## LuRu2Si2 (lutetium ruthenium silicide) (I4/mmm)
GGA-PBEsol results
cell volume V (Z = 2): 159.1 Å³
volume per atom: 15.91 Å³

## SnMoS4 (tin molybdenum sulfide) (Amm2)
optB88-vdW results
unit cell volume (12 atoms): 261.4 Å³

## wurtzite indium monoarsenide (P63mc)
LDA results
unit-cell volume (Z = 2): 109.2 Å³

## Mo4TaHfMg13CuN20 (P21)
r²SCAN results
unit cell volume: 1029 Å³
number of atoms in the cell: 80

## Ti2NbGe6 (C222)
r²SCAN results
cell volume (18 atoms): 286.1 Å³

## K2PdH2 (potassium palladium hydride) (I4/mmm)
GGA-PBEsol results
unit-cell volume (Z = 2): 201.2 Å³
volume per atom: 20.12 Å³

## RhGe4 (P3121)
BEEF-vdW results
volume of the unit cell: 274.5 Å³
number of formula units Z: 3
volume per atom: 18.30 Å³

## Ta6GeSi (Pm-3)
GGA-PBEsol results
unit-cell volume: 132.0 Å³
number of formula units Z: 1

## Al3MnMgLi3O8 (R-3m)
r²SCAN+U results
volume of the unit cell (hexagonal axes): 418.6 Å³
number of formula units Z: 3

## La-Ru-Sn compound La3RuSn (Pm-3m)
HSE results
unit cell volume (Z = 1): 160.0 Å³
volume per atom: 32.00 Å³

## Ba2LuPaO6 (Fm-3m)
r²SCAN results
unit-cell volume (40 atoms): 663.2 Å³

## NbVO4 (niobium vanadium oxide) (P21/c)
r²SCAN+U results
unit cell volume (24 atoms): 263.8 Å³

## Sr2Zn3InGa4 (P-4m2)
r²SCAN results
volume of the conventional unit cell: 210.9 Å³
number of formula units Z: 1
volume per atom: 21.09 Å³

## SrPb2S3 (strontium lead sulfide) (Immm)
r²SCAN+rVV10 results
cell volume: 319.4 Å³
number of atoms in the cell: 12

## La2CBr2 (P-3m1)
r²SCAN+rVV10 results
unit cell volume: 141.1 Å³
number of atoms in the cell: 5
volume per atom: 28.22 Å³

## CdSrSbBr (R-3m)
r²SCAN+rVV10 results
unit-cell volume (hexagonal axes): 762.7 Å³
number of atoms in the cell: 24
volume per atom: 31.78 Å³

## GaAlSeS (P-3m1)
MACE-MPA-0+D3(BJ) (machine-learned potential) results
volume of the conventional unit cell: 183.7 Å³
number of formula units Z: 2

## Rb3CsN6I2 (P4)
rMS-RPBEl results
volume of the unit cell: 388.7 Å³
number of formula units Z: 1
volume per atom: 32.39 Å³

## D024 ZrPd3 (P63/mmc)
GGA-PBEsol results
unit-cell volume (Z = 4): 250.2 Å³
volume per atom: 15.64 Å³

## ZnRu16V6Ta2Ge7 (Fm-3m)
r²SCAN results
unit cell volume: 1752 Å³
number of formula units Z: 4

## NiSe2 (P-3m1)
HSE06+D3(BJ) results
cell volume (3 atoms): 50.25 Å³
volume per atom: 16.75 Å³

## L10 FeNi (P4/mmm)
GGA-PBEsol results
unit cell volume: 21.57 Å³
number of atoms in the cell: 2

## Zn15CdGe16P32 (I-4)
r²SCAN results
volume of the unit cell (128 atoms): 2568 Å³

## Mn4Sr7GeSb4O24 (P1)
r²SCAN results
cell volume (Z = 1): 501.2 Å³

## BeZrIrAl (F-43m)
HSEsol results
unit cell volume (16 atoms): 232.8 Å³

## La-Tm-Ru compound La2Tm3Ru2 (P-1)
GGA-PBEsol results
cell volume: 356.4 Å³
number of formula units Z: 2
volume per atom: 25.46 Å³

## Sr-Mg-Fe compound SrMgFe2 (I4/mmm)
r²SCAN results
volume of the unit cell: 797.1 Å³
number of atoms in the cell: 32
volume per atom: 24.91 Å³

## CsCl-type GaRu
r²SCAN results
unit-cell volume (2 atoms): 26.99 Å³

## Sc4SiS3 (I4/mmm)
r²SCAN results
cell volume V (Z = 2): 294.7 Å³
volume per atom: 18.42 Å³

## CuPdNi2Al2 (Amm2)
r²SCAN+rVV10 results
cell volume V: 147.2 Å³
number of atoms in the cell: 12

## calcium titanium trioxide (Imma)
rigid-ion Morse (force field) results
conventional cell volume (Z = 4): 225.6 Å³

## yttrium hypocarbide electride (R-3m)
LDA results
unit cell volume (hexagonal axes, 9 atoms): 194.8 Å³